Within DFT (r2SCAN), In4TiLi [Pmmm] (wavelength: 300, thickness: 10) is found to have a minimum principal-axis plasma energy ħω_p,min of 2.43 eV, a reflectance R at λ = 300 nm of 69 %, a −ε1/ε2 at 300 nm of 1.20, a color coordinate L* of 86, an a* of -1 and a CIE 1976 colour parameter b* of -1. ZrMgS2 [P4/mmm] was studied in DFT (r2SCAN), where its minimum principal-axis plasma energy ħω_p,min equals 1.86 eV, its solar absorptance αs (flat surface) equals 39 %, its −ε1/ε2 at 633 nm equals 1.05, its reflectance R at λ = 633 nm equals 61 %, its light transmittance τv of a layer of thickness 10 nm under daylight illumination equals 66 % and its polarization contrast in reflectance at 633 nm equals 6 points.